Simulation summary

[r²SCAN] TaW3 in P2/m: ħΩ_p = 6.4 eV, rms Fermi velocity = 0.88 ×10⁶ m/s, DOS at EF summed over both spin channels = 0.33 per eV per atom, electron-phonon coupling parameter λep = 0.17, electron–phonon transport coupling constant λtr = 0.17, λtr-weighted median phonon energy = 20 meV
[r²SCAN+U+rVV10] EuFe2Cl8 in P2/c: average net Bader charge per Eu atom = 1.76 e, average net Bader charge per Fe atom = 1.59 e, average net Bader charge per Cl atom = -0.62 e
[r²SCAN+U] MgAl2VO6 in P1, 600 K: frequency ω at which the normalized cumulative κL of 100 nm grains reaches 50% = 136 cm^-1, frequency ω at which the normalized cumulative κL of 100 nm grains reaches 90% = 354 cm^-1
[r²SCAN] ordered Ta0.5Nb0.5CoSi in P-4m2, under biaxial strain of -1.5% in the (001) plane: ε(0) = 29.1
[r²SCAN+rVV10] Tl2GeCl4 in I4/mmm: energy above the convex hull = 64 meV per atom, atomisation energy per atom = 3.07 eV per atom, density ρ = 5.01 g/cm³, DFT+SOC formation energy = -1.015 eV per atom
[r²SCAN] Ag2PdO2 in Immm: average net Bader charge per Ag atom = 0.56 e, average net Bader charge per Pd atom = 0.81 e, average net Bader charge per O atom = -0.97 e
[r²SCAN] Y2Pd2Sn in C2/c: unscreened Drude plasma energy = 2.23 eV, minimum Drude plasma frequency over polarization directions = 1.86 eV, lowest volume plasmon energy Ep = 12.48 eV, LSPR quality factor −ε′/ε″ (λ = 633 nm) = 0.29, solar energy absorption of an opaque layer = 44 %, T_vis of a 10 nm film = 34 %
[r²SCAN, for the best-conducting or the mean polarisation] K3SrSi8 in P6/mmm: ħω_p of the lowest plasmon (most conductive polarisation or polarisation average) = 2.06 eV
[HSE06] ordered Hf0.5Zr0.5O2 in Pc, interstitial H adjacent to the O self-interstitial (H_i–O_i), long-range-ordered alloy: pairing energy (isolated defects minus complex) for Fermi level in the middle of the gap = 0.76 eV, pairing energy (isolated defects minus complex) for neutral pair from neutral constituents = 2.75 eV
[r²SCAN] Ra2GeF8 in C2/m: energy above the convex hull = 15 meV per atom, atomisation energy per atom = 4.79 eV per atom, density ρ = 6.27 g/cm³, DFT+SOC formation energy = -3.530 eV per atom
[r²SCAN+U] AgNiFeF6 in P-31c, at 300 K: lattice heat conductivity = 2.0 W m-1 K-1, κ_lat without phonon-isotope scattering = 2.0 W m-1 K-1, κ_lat (grain size 100 nm) = 1.7 W m-1 K-1, lattice contribution to the thermal diffusivity = 0.75 mm²/s, heat capacity at constant volume (Cv) = 2.60 MJ/(m³ K), anharmonic phonon linewidth as a percentage of phonon frequency (weighted by heat capacity) = 3.5
[r²SCAN] C3Si7 in I-4m2: enthalpy of formation = 0.78 eV per atom
[r²SCAN] B2 TiCo in Pm-3m, (111) slab (remark: on (111), next to Co and Ti): r2SCAN dissociative adsorption energy of NH3 (adjacent fragments) = -2.30 eV
[HSE06] CuAlGeS4 in I-4, substitutional F impurity at the S site (F_S): E(+/0) - E_VBM = 1.23 eV, E_CBM - E(+/0) = 1.75 eV, E(0/−) - E_VBM = 1.53 eV, E_CBM - E(0/−) = 1.44 eV
[r²SCAN+rVV10] CaMg3Br8 in R-3m: Mg–Br nearest-neighbor distance = 2.68 Å, Ca–Br nearest-neighbor distance = 2.84 Å
[r²SCAN] RuAgZn2 in P4/mmm: shear modulus of elasticity = 70.2 GPa, Young's modulus (Y) = 184 GPa, transverse contraction ratio = 0.31, density ρ = 9.96 g/cm³, bulk modulus B = 160 GPa, universal anisotropy index (5G_V/GR + KV/KR − 6) = 0.95